r²SCAN+rVV10 shifted to the HSE06 gap run on PSb3Sr6 (P21/c) finished: calculated optical absorption onset relative to Eg = 0.19 eV, photon energy hν at the 10 per micron onset of direct absorption = 2.03 eV, direct absorption coefficient at 589 nm = 14 per μm, η_max of an ideal 0.5 μm thick solar cell (direct transitions only) = 27.1 %
DFT (r2SCAN) run on Ag2Au (Cmcm) finished: principal EFG component Vzz at the Ag site = -0.49 ×10²¹ V/m², η of the EFG at Ag = 0.98
DFT (r2SCAN) run on KNaO4S (P3m1) finished: pressure derivative of the band gap = 138 meV/GPa, calculated band gap volume deformation potential = -5.58 eV, calculated slope of the minimum direct gap vs. ln(V/V0) = -5.09 eV, inverse volume compressibility = 40.3 GPa
DFT (r2SCAN) run on BaCuF6 (R-3m) finished: mean atomic volume = 13.8 Å³/atom
DFT-PBEsol run on BiGaO3 (R-3c) finished: enthalpy of formation = -1.57 eV atom⁻¹
DFT (r2SCAN) run on B4HfNi4 (P42/nmc) finished: number of 5d electrons per hafnium atom in filled states = 2.9, band center ε_5d − EF of occupied Hf states = -3.49 eV, number of 3d electrons per nickel atom in filled states = 8.7, band center ε_3d − EF of occupied Ni states = -2.96 eV, number of 2p electrons per boron atom in filled states = 2.7, band center ε_2p − EF of occupied B states = -5.03 eV
DFT (r2SCAN) run on YIrSi2 (Immm) finished: intensity reflection coefficient at 450 nm = 37 %, intensity reflection coefficient at 550 nm = 44 %, intensity reflection coefficient at 633 nm = 42 %, intensity reflection coefficient at 650 nm = 42 %
hybrid DFT (HSE06) run on Be5Ti (P6/mmm) finished: enthalpy of formation = -0.22 eV atom⁻¹
DFT-PBEsol run on BeBr3Cs (Cmc21) finished: CBM effective mass = 0.34 m0
hybrid DFT (HSE06) run on Al3As3GaP (P3m1) finished: calculated E_gap = 2.08 eV
r²SCAN+SOC run on Mo2Co3Ga (P63/mmc) finished: orbital moment μL of Co for spins parallel to the c axis = 0.080 μ_B, Co orbital moment for magnetization along the a axis = 0.087 μ_B
r²SCAN+SOC run on Sm4N2S3 (C2/m) finished: S (undoped, 900 K) = -9 μV K⁻¹
DFT (r2SCAN) run on Ni2Pt2SiSn (P4mm), 119Sn nuclear gamma resonance (NGR) spectrum finished: Sn IS vs. CaSnO3 or SnO2 = 1.41 mm/s, QS(Sn) = 0.56 mm/s, principal EFG component Vzz at the Sn site = -6.76 ×10²¹ V/m², η of the EFG at Sn = 0.00
DFT (r2SCAN) run on CuHoPb (P63/mmc) finished: shear modulus = 42 GPa, Young's modulus E = 106 GPa
DFT (r2SCAN) run on Ni10SrZr (Pmmm) finished: magnetization = 0.29 T, spin polarization ratio at the Fermi level = -53 %
DFT-PBEsol run on In2Rh3Y3 (P63/mcm), neutral V_Y, 32-atom cell finished: DOS within ~0.4 eV of EF = 0.646 states/eV per atom
r²SCAN+rVV10 run on CsDyMgCl6 (P312) finished: CBM effective mass = 3.00 m0
r²SCAN with HSE06 band edges run on AsCdNa (Pnma), As_i, in the growth that favours it most (remark: further charges may be stable) finished: formation energy with the Fermi level at midgap = 2.00 eV
r²SCAN+rVV10 run on (N2H5)2(C2N8) (P-1) finished: number of 2p electrons per carbon atom in filled states = 2.4, mean energy of the filled carbon 2p states measured from the valence band edge = -5.78 eV, number of 1s electrons per hydrogen atom in filled states = 0.5, mean energy of the filled hydrogen 1s states measured from the valence band edge = -6.87 eV, number of 2p electrons per nitrogen atom in filled states = 3.5, mean energy of the filled nitrogen 2p states measured from the valence band edge = -4.37 eV
r²SCAN+rVV10 run on CsI4Y (C2/c) finished: convex hull distance ΔE_hull = 70 meV per atom, energy of cohesion = 3.46 eV atom⁻¹, calculated density = 3.54 g/cc, ΔHf (incl. SOC) = -1.621 eV atom⁻¹
DFT (r2SCAN) run on Ge3La2MnPd4 (P-4m2) finished: shear modulus = 31.3 GPa, Young's modulus E = 86.0 GPa, lateral contraction ratio ν = 0.37, calculated density = 8.29 g/cc, inverse volume compressibility = 111 GPa, universal elastic anisotropy (AU) = 1.2
r²SCAN+U run on LaMnO6RbW (P21) finished: size of the La NMR quadrupolar coupling CQ = 48.0 MHz, highest-frequency La NQR line = 10.2 MHz, principal EFG component Vzz at the Mn site = -0.64 ×10²¹ V/m², η of the EFG at Mn = 0.89, size of the Mn NMR quadrupolar coupling CQ = 5.08 MHz, highest-frequency Mn NQR line = 1.37 MHz
r²SCAN+rVV10 with HSE06 band edges run on alpha-BeI2 (Ibam), Cu_Be finished: photoluminescence linewidth at room temperature for recombination of a conduction-band electron with the defect in charge state 0 = 0.28 eV
r²SCAN+rVV10 run on Br2Cs7H2Sb (Imm2) finished: size of the H NMR quadrupolar coupling CQ = 0.0065 MHz, highest-frequency H NQR line = 0.0053 MHz, principal EFG component Vzz at the Br site = 3.20 ×10²¹ V/m², η of the EFG at Br = 0.34, size of the Br NMR quadrupolar coupling CQ = 23.9 MHz, highest-frequency Br NQR line = 12.2 MHz